Computed values

monoclinic Br3CrK (space group No. 15) / r²SCAN / conventional cell volume 610.8 Å³ / number of formula units Z 4
rhombohedral Sb2SeTe2 (space group No. 160) / PBE+D3(BJ) / conventional cell volume (hexagonal axes) 442.9 Å³ / number of atoms in the cell 15
MgNb2O6 (space group Pbcn) / B3LYP / conventional cell volume 417.2 Å³ / number of atoms in the cell 36
trigonal CGeSi2 (space group No. 156) / DFT-LDA / conventional cell volume (4 atoms) 58.49 Å³ / volume per atom 14.62 Å³
orthorhombic Au6Nb3Ta (space group No. 38) / HSE / conventional cell volume (20 atoms) 346.9 Å³
trigonal AsBaO6Rh (space group No. 149) / GGA-PBEsol / conventional cell volume (Z = 1) 127.2 Å³
MgCdSn2O4 (space group Pmm2) / SevenNet-0+D3(BJ) (machine-learned potential) / conventional cell volume 131.8 Å³ / number of atoms in the cell 8
HoErFeB6 (space group Pbam) / r²SCAN+rVV10 / conventional cell volume 360.0 Å³ / number of formula units Z 4
tetragonal BiInNi2Ti2 (space group No. 122) / r²SCAN+rVV10 / conventional cell volume (24 atoms) 422.4 Å³
orthorhombic IrOY3 (space group No. 63) / SevenNet-l3i5 (machine-learned potential) / conventional cell volume 404.8 Å³ / number of atoms in the cell 20
orthorhombic NiO4V (space group No. 63) / r²SCAN / conventional cell volume (24 atoms) 263.3 Å³ / volume per atom 10.97 Å³
Mg3HgZn2Te6 (space group P3m1) / GGA-PBEsol / conventional cell volume 380.2 Å³ / number of formula units Z 1